Calculated properties

Calculations on KBS2O8 (P4/ncc) with r2SCAN yield an isochoric heat capacity (50 K) of 37 J/(mol K), an isochoric heat capacity (100 K) of 78 J/(mol K), an isochoric heat capacity (200 K) of 136 J/(mol K), an isochoric heat capacity (298 K) of 178 J/(mol K), an isochoric heat capacity (600 K) of 247 J/(mol K) and an isochoric heat capacity (1000 K) of 277 J/(mol K).